We ran r²SCAN+rVV10 on ZrNa$_2$S$_3$ [No. 12] and found that its unit cell volume (Z = 4) is 496.3 Å³. We ran vdW-DF-cx on GeTe [R3m] and found that its unit cell volume (hexagonal axes) is 216.1 Å³, its number of atoms in the cell is 6 and its volume per atom is 36.01 Å³. We ran MACE-MPA-0 (machine-learned potential) on CoIr$_2$W [No. 139] and found that its unit cell volume (Z = 2) is 111.8 Å³ and its volume per atom is 13.98 Å³. When δ-V$_2$LiO$_5$ is calculated with r2SCAN, the unit cell volume is 397.1 Å³ and the number of atoms in the cell is 32. We ran optPBE-vdW on AlIrNbLi [No. 215] and found that its unit cell volume is 234.9 Å³ and its number of formula units Z is 4. We ran AM05 on In$_4$AgNi$_2$ [No. 166] and found that its unit cell volume (hexagonal axes, 21 atoms) is 409.5 Å³ and its volume per atom is 19.50 Å³. When ZnRh$_3$W$_2$ [No. 123] is calculated with LDA, the unit cell volume is 82.55 Å³ and the number of formula units Z is 1. We ran r2SCAN on AuBiO$_2$ [No. 166] and found that its unit cell volume (hexagonal axes, 12 atoms) is 221.0 Å³. When zinc-blende BeSe [F-43m] is calculated with r2SCAN, the unit cell volume is 137.6 Å³, the number of formula units Z is 4 and the volume per atom is 17.20 Å³. We ran r²SCAN+rVV10 on FeNbS$_5$ [No. 11] (remark: doubtful) and found that its unit cell volume (Z = 2) is 259.7 Å³ and its volume per atom is 18.55 Å³. We ran OFR2 on LaRhTe [F-43m] and found that its unit cell volume is 297.8 Å³ and its number of atoms in the cell is 12. When Pb$_4$Pt [No. 125] is calculated with r2SCAN, the unit cell volume (10 atoms) is 275.7 Å³. We ran r²SCAN+rVV10 on AgSO$_4$·H$_2$O [No. 2] and found that its unit cell volume (18 atoms) is 194.8 Å³. When cubic CdF$_2$ is calculated with r2SCAN, the unit cell volume is 157.8 Å³ and the number of atoms in the cell is 12. We ran HSEsol on BaLa2In2Se7 [Pbam] and found that its unit cell volume (24 atoms) is 645.4 Å³. When Ta$_2$Te [No. 129] is calculated with rev-vdW-DF2, the unit cell volume is 129.6 Å³ and the number of atoms in the cell is 6. When GaY$_2$I$_2$ [No. 166] is calculated with optB86b-vdW, the unit cell volume (hexagonal axes, 15 atoms) is 473.4 Å³ and the volume per atom is 31.56 Å³. When PbSnRh$_{10}$ [No. 12] is calculated with PBEsol, the unit cell volume (Z = 2) is 351.2 Å³. When TiNiAs [Pnma] is calculated with r2SCAN, the unit cell volume is 163.3 Å³, the number of atoms in the cell is 12 and the volume per atom is 13.61 Å³. When Ca2Pt4AuGe3 [P-4m2] is calculated with r2SCAN, the unit cell volume (Z = 1) is 190.5 Å³. We ran r2SCAN on Co$_3$Cr$_4$Sc$_2$C$_3$ [No. 15] and found that its unit cell volume is 553.9 Å³ and its number of formula units Z is 4. When Cs$_2$TeICl$_5$ [No. 107] is calculated with PBEsol, the unit cell volume (18 atoms) is 614.1 Å³. We ran PBEsol on LiAgCl$_2$ [No. 166] and found that its unit cell volume (hexagonal axes) is 222.0 Å³ and its number of formula units Z is 3. When Al2PSb [Pmc21] is calculated with PBEsol, the unit cell volume (8 atoms) is 195.4 Å³. We ran r2SCAN on KDyTe2 [R-3m] and found that its unit cell volume (hexagonal axes, Z = 3) is 426.4 Å³. We ran LDA on NaSbSe$_2$ [No. 166] and found that its unit cell volume (hexagonal axes, 12 atoms) is 295.8 Å³. When ReMoNb$_2$S$_8$ [No. 156] is calculated with r²SCAN+rVV10, the unit cell volume is 225.9 Å³ and the number of formula units Z is 1. We ran MACE-MPA-0 (machine-learned potential) on InSiP [No. 160] and found that its unit cell volume (hexagonal axes, Z = 6) is 444.6 Å³ and its volume per atom is 24.70 Å³. We ran r²SCAN0 on ZnBa$_2$O$_3$ [No. 15] and found that its unit cell volume is 826.1 Å³ and its number of formula units Z is 8. We ran PBE on LaSc2S3 [Immm] and found that its unit cell volume (Z = 2) is 244.9 Å³. We ran HSE06+D3(BJ) on Bi3S4 [R-3m] and found that its unit cell volume (hexagonal axes) is 521.9 Å³ and its number of atoms in the cell is 21. When Pb$_3$InZr$_5$ [No. 193] is calculated with r2SCAN, the unit cell volume (Z = 2) is 413.1 Å³.